DFT results

tetragonal BaCu$_{2}$Sb$_{2}$ [I4/mmm] / r2SCAN+rVV10 / unit cell volume: 238.0 Å³ / number of formula units Z: 2 / volume per atom: 23.80 Å³
orthorhombic In$_{2}$Ge$_{2}$Ga$_{2}$Te$_{5}$Se [Amm2] / HISS / unit cell volume: 654.5 Å³ / number of atoms in the cell: 24
orthorhombic LaRhPb$_{2}$ [Cmcm] / r²SCAN / cell volume V: 404.3 Å³ / number of formula units Z: 4 / volume per atom: 25.27 Å³
Zn4Sn2SeS3Cl8 [Pm] / r2SCAN+rVV10 / cell volume V (18 atoms): 435.8 Å³
monoclinic BaSeS [Cc] / r2SCAN+rVV10 / cell volume: 373.8 Å³ / number of formula units Z: 4
NaLi2Sb3S6 [C2/m] / r²SCAN / conventional cell volume: 519.1 Å³ / number of atoms in the cell: 24
rhombohedral Ta$_{3}$Co$_{2}$Si$_{2}$Te$_{2}$ [R3m] / r2SCAN+rVV10 / conventional cell volume (hexagonal axes): 524.3 Å³ / number of atoms in the cell: 27
tetragonal MnNi$_{2}$As [P4/mmm] / PET-OMat-S (machine-learned potential) / cell volume: 48.32 Å³ / number of atoms in the cell: 4
tetragonal RhGa$_{3}$ [P4$_{2}$/mnm] / PBEsol / volume of the unit cell: 273.8 Å³ / number of atoms in the cell: 16
rhombohedral Ag$_{3}$BiS$_{2}$Br$_{2}$ [R-3m] / r2SCAN+rVV10 / cell volume (hexagonal axes, 24 atoms): 543.1 Å³
monoclinic RbKSiS$_{3}$ [C2/m] / r2SCAN+rVV10 / volume of the conventional unit cell (Z = 4): 664.3 Å³
Ba6ZrO8 [I4/mmm] / r²SCAN / unit cell volume: 589.5 Å³ / number of formula units Z: 2